Simulation summary

| Compound | Symmetry | Functional | Result |
|---|---|---|---|
| SmSbO4 | P21/c | r²SCAN | ⟨q$_{Bader}$⟩(Sm) 2.26 e; ⟨q$_{Bader}$⟩(Sb) 3.09 e; ⟨q$_{Bader}$⟩(O) -1.34 e |
| rhombohedral C$_{2}$Na$_{2}$O$_{6}$Sr | R$\bar{3}$ | r²SCAN | ⟨q$_{Bader}$⟩(Na) 0.89 e; ⟨q$_{Bader}$⟩(Sr) 1.69 e; ⟨q$_{Bader}$⟩(C) 2.35 e; ⟨q$_{Bader}$⟩(O) -1.36 e |
| trigonal BaBiHMg | P3m1 | r2SCAN+rVV10 | ⟨q$_{Bader}$⟩(Ba) 1.34 e; ⟨q$_{Bader}$⟩(Mg) 1.52 e; ⟨q$_{Bader}$⟩(Bi) -2.05 e; ⟨q$_{Bader}$⟩(H) -0.81 e |
| monoclinic C$_{2}$H$_{10}$Co$_{2}$F$_{4}$N$_{2}$O$_{6}$P$_{2}$ | C2/c | r2SCAN+rVV10 | ⟨q$_{Bader}$⟩(F) -0.81 e |
| HfCo6Al5 | Cmmm | r²SCAN | ⟨q$_{Bader}$⟩(Hf) 1.41 e; ⟨q$_{Bader}$⟩(Co) -1.77 e; ⟨q$_{Bader}$⟩(Al) 1.84 e |
| Cu3AuZn2 | C2/c | r²SCAN | ⟨q$_{Bader}$⟩(Cu) 0.00 e; ⟨q$_{Bader}$⟩(Au) -0.69 e; ⟨q$_{Bader}$⟩(Zn) 0.35 e |
| NiZn2Si2 | C2/m | r²SCAN | ⟨q$_{Bader}$⟩(Ni) -0.74 e; ⟨q$_{Bader}$⟩(Zn) 0.37 e; ⟨q$_{Bader}$⟩(Si) 0.00 e |
| NiPd5 | P-62m | r²SCAN | ⟨q$_{Bader}$⟩(Ni) 0.44 e; ⟨q$_{Bader}$⟩(Pd) -0.09 e |
| tetragonal Co$_{5}$Ga$_{4}$Ge | P4/mmm | r²SCAN | ⟨q$_{Bader}$⟩(Co) -0.28 e; ⟨q$_{Bader}$⟩(Ga) 0.33 e; ⟨q$_{Bader}$⟩(Ge) 0.09 e |
| tetragonal BaBrF$_{5}$Sn$_{2}$ | P4/nmm | r²SCAN | ⟨q$_{Bader}$⟩(Ba) 1.74 e; ⟨q$_{Bader}$⟩(Sn) 1.55 e; ⟨q$_{Bader}$⟩(Br) -0.72 e; ⟨q$_{Bader}$⟩(F) -0.82 e |
| Ba2Sr4Ag | P2/m | r²SCAN | ⟨q$_{Bader}$⟩(Ba) -0.17 e; ⟨q$_{Bader}$⟩(Sr) 0.62 e; ⟨q$_{Bader}$⟩(Ag) -2.15 e |
| monoclinic C$_{2}$H$_{10}$N$_{2}$O$_{6}$P$_{2}$Zn$_{2}$ | P2$_{1}$/c | r2SCAN+rVV10 | ⟨q$_{Bader}$⟩(N) -1.20 e; ⟨q$_{Bader}$⟩(H) 0.08 e; ⟨q$_{Bader}$⟩(Zn) 1.36 e; ⟨q$_{Bader}$⟩(C) 0.33 e; ⟨q$_{Bader}$⟩(P) 3.67 e; ⟨q$_{Bader}$⟩(O) -1.53 e |
| cubic Co$_{5}$MnSe$_{8}$ | F$\bar{4}$3m | r²SCAN | ⟨q$_{Bader}$⟩(Co) 0.64 e; ⟨q$_{Bader}$⟩(Mn) 1.06 e; ⟨q$_{Bader}$⟩(Se) -0.53 e |
| orthorhombic titanium(IV) oxide | Pnma | r²SCAN | ⟨q$_{Bader}$⟩(Ti) 2.36 e; ⟨q$_{Bader}$⟩(O) -1.18 e |
| orthorhombic Au$_{5}$Ca$_{6}$Sb | Immm | r²SCAN | ⟨q$_{Bader}$⟩(Ca) 1.39 e; ⟨q$_{Bader}$⟩(Au) -1.36 e; ⟨q$_{Bader}$⟩(Sb) -1.58 e |
| tetragonal AlAu$_{2}$Ti$_{3}$ | P4/mmm | r²SCAN | ⟨q$_{Bader}$⟩(Ti) 1.15 e; ⟨q$_{Bader}$⟩(Au) -1.30 e; ⟨q$_{Bader}$⟩(Al) -0.84 e |
| KMnPuBr6 | P-31c | r2SCAN+U | ⟨q$_{Bader}$⟩(K) 0.87 e; ⟨q$_{Bader}$⟩(Mn) 1.37 e; ⟨q$_{Bader}$⟩(Pu) 1.96 e; ⟨q$_{Bader}$⟩(Br) -0.70 e |
| Ba3O2(PO4) | Cm | r²SCAN | ⟨q$_{Bader}$⟩(Ba) 1.61 e; ⟨q$_{Bader}$⟩(P) 3.83 e; ⟨q$_{Bader}$⟩(O) -1.44 e |
| orthorhombic Hf$_{2}$ScSn | Cmcm | r²SCAN | ⟨q$_{Bader}$⟩(Sc) 1.49 e; ⟨q$_{Bader}$⟩(Hf) 0.25 e; ⟨q$_{Bader}$⟩(Sn) -1.98 e |
| orthorhombic RhYZr | Pmmn | r²SCAN | ⟨q$_{Bader}$⟩(Y) 1.52 e; ⟨q$_{Bader}$⟩(Zr) 0.69 e; ⟨q$_{Bader}$⟩(Rh) -2.21 e |
| monoclinic HfLa$_{2}$P$_{4}$Sc | P2/m | r²SCAN | ⟨q$_{Bader}$⟩(La) 1.61 e; ⟨q$_{Bader}$⟩(Sc) 1.71 e; ⟨q$_{Bader}$⟩(Hf) 1.92 e; ⟨q$_{Bader}$⟩(P) -1.71 e |
| monoclinic CrO$_{6}$V$_{2}$ | C2 | r2SCAN+U | ⟨q$_{Bader}$⟩(Cr) 1.93 e; ⟨q$_{Bader}$⟩(V) 2.24 e; ⟨q$_{Bader}$⟩(O) -1.07 e |
| monoclinic Dy$_{3}$S$_{7}$Sc$_{2}$ | C2/m | r²SCAN | ⟨q$_{Bader}$⟩(Dy) 1.93 e; ⟨q$_{Bader}$⟩(Sc) 1.82 e; ⟨q$_{Bader}$⟩(S) -1.35 e |
| monoclinic Cs$_{5}$NpSe$_{6}$ | C2/m | r2SCAN+rVV10 | ⟨q$_{Bader}$⟩(Cs) 0.78 e; ⟨q$_{Bader}$⟩(Np) 1.86 e; ⟨q$_{Bader}$⟩(Se) -0.96 e |
| triclinic Mn$_{3}$O$_{14}$P$_{4}$ | P$\bar{1}$ | r2SCAN+U | ⟨q$_{Bader}$⟩(Mn) 1.82 e; ⟨q$_{Bader}$⟩(P) 3.89 e; ⟨q$_{Bader}$⟩(O) -1.50 e |
| orthorhombic RuY$_{3}$ | Cmcm | r²SCAN | ⟨q$_{Bader}$⟩(Y) 0.99 e; ⟨q$_{Bader}$⟩(Ru) -2.98 e |
| LaRh6Sn3Si | P-6m2 | r²SCAN | ⟨q$_{Bader}$⟩(La) 1.53 e; ⟨q$_{Bader}$⟩(Rh) -0.58 e; ⟨q$_{Bader}$⟩(Sn) 0.36 e; ⟨q$_{Bader}$⟩(Si) 0.90 e |
| hexagonal HfPd$_{2}$Zn$_{3}$ | P6/mmm | r²SCAN | ⟨q$_{Bader}$⟩(Hf) 1.67 e; ⟨q$_{Bader}$⟩(Pd) -0.94 e; ⟨q$_{Bader}$⟩(Zn) 0.07 e |
| Mg8RuAg2 | Immm | r²SCAN | ⟨q$_{Bader}$⟩(Mg) 1.41 e; ⟨q$_{Bader}$⟩(Ru) -5.29 e; ⟨q$_{Bader}$⟩(Ag) -3.01 e |
| hexagonal C$_{2}$RhSTi$_{4}$ | P$\bar{6}$m2 | r²SCAN | ⟨q$_{Bader}$⟩(Ti) 1.62 e; ⟨q$_{Bader}$⟩(Rh) -1.17 e; ⟨q$_{Bader}$⟩(C) -2.01 e; ⟨q$_{Bader}$⟩(S) -1.29 e |
| monoclinic B$_{6}$Dy$_{4}$O$_{15}$ | C2/c | r²SCAN | ⟨q$_{Bader}$⟩(Dy) 2.26 e; ⟨q$_{Bader}$⟩(B) 2.43 e; ⟨q$_{Bader}$⟩(O) -1.58 e |
| rhombohedral Ba$_{8}$PdRh$_{3}$ | R$\bar{3}$m | r2SCAN+rVV10 | ⟨q$_{Bader}$⟩(Ba) 0.84 e; ⟨q$_{Bader}$⟩(Rh) -1.74 e; ⟨q$_{Bader}$⟩(Pd) -1.51 e |